Calculated properties

| compound | symmetry | case | method | remark | result |
|---|---|---|---|---|---|
| LaAlO3 | - | Li diffusing interstitially, rhombohedral, q = +1 | HSE06 | this method missed its lab check | ΔEm for three-dimensional migration 0.54 eV |
| AgGaGeSe4 | I-4 | - | r2SCAN+rVV10 | - | conduction-band effective mass 0.24 m₀ |
| Ti5Pt3 | P-4m2 | Cu_Pt (12-fold site), site fraction 1/12 | MACE-MPA-0 (machine-learned potential) | - | energy of substitution 1.9 eV |
| Rh3P3I5Br | P31m | - | r2SCAN+D3(BJ) | - | lowest q = 0 optical phonon frequency ν_opt (minus sign if imaginary) 42.59 cm^-1 |
| CaY2Ag3 | P-3m1 | - | r²SCAN | - | plasma energy 4.02 eV; √⟨v_F²⟩ 4.86 ×10⁵ m/s; product of electrical resistivity ρ and carrier mean free path λ 15.7 ×10⁻¹⁶ Ω m²; ħω_p,min 3.58 eV; maximum Drude plasma frequency 4.22 eV; resistivity–mean free path product along the best axis 14.4 ×10⁻¹⁶ Ω m² |
| Sr3Ga4O9 | P-1 | Cl_O, 2i site at (0.3, 0.64, 0.91), under the growth conditions most favorable for the defect | r2SCAN with HSE06 band edges | - | E_f(q = +1, EF = E_VBM) -1.59 eV; E_f(q = -1, EF = E_VBM) 5.58 eV |
| PbRuTeO6 | P312 | -1% biaxial strain in the (0001) plane | HSE06 | - | lowest q = 0 optical phonon frequency ν_opt (minus sign if imaginary) 69.71 cm^-1 |
| NbAu3 | P4/nmm | - | MACE-MPA-0 (machine-learned potential) | doubtful: the cell is unstable against strain in DFT | elastic stiffness coefficient c44 42.39 GPa; νH 0.417 |
| CaNb2O6 | C2/m | - | r²SCAN | - | G 52 GPa; modulus of elasticity in tension 133 GPa |
| Zr2CuAg | P4mm | - | r²SCAN | - | volume-specific absorption cross-section σ_abs/V of a small sphere in H₂O (400–700 nm) 11 μm²/μm³; volume-specific absorption cross-section σ_abs/V of a small sphere in H₂O (700–1350 nm) 4.3 μm²/μm³ |
| Na2YPaS4 | P2/m | - | r²SCAN | - | atomic volume 23 Å³ per atom |
| W2MnB2 | P4/mbm | - | PBEsol | - | current-weighted average electron MFP ⟨ℓ⟩ at 300 K 6.0 nm; absolute value of the transport spin polarization 0.0 % |
| ordered Sc0.4Ga0.4Al0.2N | R3m | - | PET-OMat-S (machine-learned potential) | - | bulk modulus K 151 GPa |
| SrRh2Ga2 | Fddd | - | r²SCAN | - | single-crystal elastic constant C44 34.8 GPa; single-crystal elastic constant C55 39.2 GPa; single-crystal elastic constant C66 30.3 GPa |
| Mg3MnPd6 | P2_1/m | - | r²SCAN | - | atomic volume 15 Å³ per atom |
| Sr2MgAsP | Cmc21 | electrons | HSE06+SOC | - | 900 K Seebeck coefficient when doped to 1e+18 carriers per cubic centimeter -576 μV/K; 900 K Seebeck coefficient when doped to 1e+19 carriers per cubic centimeter -380 μV/K; 900 K Seebeck coefficient when doped to 1e+20 carriers per cubic centimeter -201 μV/K; 900 K Seebeck coefficient when doped to 1e+21 carriers per cubic centimeter -91 μV/K |